First-principles data

DFT-r2SCAN predicts that RbPaN2 in R-3m has an electrons per atom (filled shells, Rb 4p) of 5.9, a band centre from the valence band top (filled shells, Rb 4p) of -11.68 eV, an electrons per atom (filled shells, Pa 6d) of 2.0, a band centre from the valence band top (filled shells, Pa 6d) of -2.26 eV, an electrons per atom (filled shells, Pa 5f) of 1.6 and a band centre from the valence band top (filled shells, Pa 5f) of -1.05 eV. r2SCAN+rVV10 predicts that tetragonal BaBi₄O₆Cl₂ in I4/mmm, tetragonal has a mean Bader charge (Ba) of 1.59 e, a mean Bader charge (Bi) of 1.84 e, a mean Bader charge (O) of -1.25 e and a mean Bader charge (Cl) of -0.73 e. DFT-r2SCAN predicts that γ-CaSO₄ in P6₂22, hexagonal has an isochoric specific heat at 298 K of 0.723 J/(g K). DFT-r2SCAN predicts that cubic YMgCuGa in F4̄3m, cubic has an interband ε2 (0.5 eV) of 12, an interband ε2 (0.75 eV) of 15, an interband ε2 (1 eV) of 23, an interband ε2 (1.25 eV) of 27, an interband ε2 (1.5 eV) of 21 and an interband ε2 (2 eV) of 14. DFT-HSE06 predicts that orthorhombic LiAgHgBr₄ in Imma, orthorhombic has a calculated least direct gap of 1.93 eV, a calculated band gap with spin-orbit coupling of 1.89 eV and a calculated least direct gap with spin-orbit coupling of 1.89 eV. r2SCAN+rVV10 predicts that triclinic C₁₈H₁₄AuCl₂PSe in P1̄, triclinic has a field gradient Vzz (P) of 3.29 ×10²¹ V/m², a field gradient's asymmetry (P) of 0.36, a field gradient Vzz (Se) of -53.5 ×10²¹ V/m² and a field gradient's asymmetry (Se) of 0.50. r2SCAN+rVV10 predicts that tetragonal Ag₂ZnSnS₄ in I4̄2m, tetragonal has a shear modulus of 17 GPa and a Young's modulus of 46 GPa. r2SCAN+rVV10 predicts that hexagonal KPbAs in P6₃mc, hexagonal has a shear modulus of 15.4 GPa, a Young's modulus of 38.7 GPa, a Poisson ratio of 0.25, a density of 5.47 g/cm³, a hydrostatic bulk modulus of 25.5 GPa and a universal anisotropy index of 0.26. DFT-r2SCAN predicts that Pd3AuZn8 in C2/m has a calculated band gap of 0.00 eV. Boltzmann equation in the hybrid HSE06 gives CsZn2GeP3 in Ama2 (temperature: 300) a mean lattice thermal conductivity at 300 K by the Boltzmann equation in HSE06 of 2.97 W/(m K), a lattice thermal conductivity in its worst direction at 300 K by the Boltzmann equation in HSE06 of 2.77 W/(m K), a ratio of the best direction's lattice thermal conductivity to the worst's at 300 K by the Boltzmann equation in HSE06 of 1.14, a mean width of the phonons, as a share of their frequency, in HSE06 at 300 K of 1.4 % and a share of the lattice thermal conductivity that is tunnelling between modes at 300 K by the Boltzmann equation in HSE06 of 4.90 %. DFT-r2SCAN predicts that cubic SrPt₄Tl in F4̄3m, cubic has a states at Fermi level with spin-orbit coupling of 0.32 per eV per atom. r2SCAN+U+rVV10 gives rhombohedral Li₂CaMnI₆ in R3, rhombohedral a field gradient Vzz (Ca) of -0.019 ×10²¹ V/m², a field gradient's asymmetry (Ca) of 0.00, a quadrupole coupling size (Ca) of 0.019 MHz, a highest NQR line (Ca) of 0.004 MHz, a field gradient Vzz (Mn) of -0.008 ×10²¹ V/m² and a field gradient's asymmetry (Mn) of 0.00. r2SCAN+D3(BJ) predicts that rhombohedral Hf₃ZrS₈ in R3̄m, rhombohedral has a volume of 22.8 Å³/atom. DFT-HSE06 gives monoclinic Zn₃CdSSeTe₂ in Cm, monoclinic a calculated smallest direct gap of 1.678 eV. DFT-r2SCAN gives monoclinic Rb₃Pa₂UN₆ in C2/m, monoclinic a magnetisation of 0.052 T. DFT-HSE06 gives La on Hf's site in monoclinic HfO2 in P21/c (remark: the host may rearrange around La_Hf(+2); shallow levels aren't counted) a highest stable charge of 2 e. r2SCAN with spin–orbit coupling gives holes in K2TiF6 in P-3m1 (remark: The holes are so heavy that they may hop rather than move in bands, which the calculation assumes) a Seebeck coefficient at 300 K (doping 1e+18 per cm³) of 865 μV/K, a Seebeck coefficient at 300 K (doping 1e+19 per cm³) of 667 μV/K, a Seebeck coefficient at 300 K (doping 1e+20 per cm³) of 468 μV/K and a Seebeck coefficient at 300 K (doping 1e+21 per cm³) of 270 μV/K. mBEEF gives tetragonal Li₂MgSnS₄ in I4̄, tetragonal (in the unit cell of Li₂MgGeS₄) a calculated smallest direct gap of 3.259 eV. r2SCANh predicts that monoclinic Mg₁₆Ti₇SnO₃₂ in C2, monoclinic has a volume of 10.7 Å³/atom. DFT-r2SCAN predicts that Lu2Co3Ga9 in Cmcm has a spin polarisation of the current, negative for the minority spin of 0.00 %, a lowest plasma frequency of any direction of 2.30 eV, a highest plasma frequency of any direction of 3.40 eV, a resistivity times mean free path of 23.1 10⁻¹⁶ Ω m², a resistivity times mean free path, along the best axis of 18.7 10⁻¹⁶ Ω m² and a resistivity times mean free path, along the worst axis of 39.1 10⁻¹⁶ Ω m². optB88-vdW predicts that CuMoO₄-III (remark: not the ground state) has a calculated band gap of 0.00 eV. DFT-r2SCAN predicts that PdAg7 in Fm-3m has a plasma energy of 6.6 eV, a root mean square Fermi speed of 1.21 ×10⁶ m/s, a states of both spins at Fermi level of 0.20 per eV per atom, an electron phonon coupling lambda of 0.09, a transport electron phonon coupling of 0.08 and a phonon energy below which half of the transport coupling lies of 14 meV. DFT-HSE06 gives a vacancy on the O site in amorphous Zr₁₈.₁₈Al₁₈.₁₈O₆₃.₆₄ (site-averaged) (remark: this method missed its lab check; a learned potential made the glass; only 2 of 6 sites gave a value) a vertical level above valence band (charge +2 to +1) of 4.83 eV and a vertical level below conduction band (charge +2 to +1) of 0.38 eV. DFT-r2SCAN predicts that orthorhombic YCoB₂ in Pnma, orthorhombic (600 K) has a cubic forces at classical thermal displacements percent of harmonic of 19, a four phonon percent of heat carrying phonons scattering of 6 and a tunnelling percent of conductivity of 2.